According to DFT-PBE, Ba3Hf3Al2P2 (P-4m2) has a cell volume V (Z = 1) of 350.6 Å³.
At the DFT-PBEsol level, CoPt3Ni2Si3 (P3m1) shows a unit-cell volume of 125.0 Å³ and a number of atoms in the cell of 9.
At the MACE-MPA-0 (machine-learned potential) level, Ba4PCl5 (Immm, #71) shows a unit cell volume (20 atoms) of 731.3 Å³ and a volume per atom of 36.57 Å³.
At the r2SCAN+D3(BJ) level, molybdenum(IV) sulfide (P-6m2, #187) shows a volume of the conventional unit cell (9 atoms) of 165.6 Å³.
At the SevenNet-0 (machine-learned potential) level, ilmenite-type zinc metagermanate (R-3, #148) shows a unit cell volume (hexagonal axes, 30 atoms) of 310.5 Å³ and a volume per atom of 10.35 Å³.
According to DFT-PBEsol, InAlPSb (Pmm2) has a unit cell volume (4 atoms) of 107.9 Å³ and a volume per atom of 26.98 Å³.
According to DFT (r2SCAN), AlSb (P42/mnm) has a conventional cell volume (8 atoms) of 248.6 Å³.
According to PET-MAD-S 1.6 (machine-learned potential), BaLaCl5 (C2/c, #15) has a volume of the unit cell (28 atoms) of 774.4 Å³.
At the SevenNet-l3i5 (machine-learned potential) level, IrNiCu4 (P4/mmm, #123) shows a unit cell volume (Z = 1) of 73.33 Å³.
At the DFT (r2SCAN) level, La2MgGeO6 (R-3) shows a volume of the conventional unit cell (hexagonal axes) of 351.9 Å³ and a number of atoms in the cell of 30.
According to DFT (r2SCAN), Ti2RuO (Pmm2, #25) has a cell volume of 902.9 Å³, a number of atoms in the cell of 72 and a volume per atom of 12.54 Å³.
At the PET-OMat-S (machine-learned potential) level, GaAl3N4 (Pm) shows a cell volume of 87.26 Å³, a number of atoms in the cell of 8 and a volume per atom of 10.91 Å³.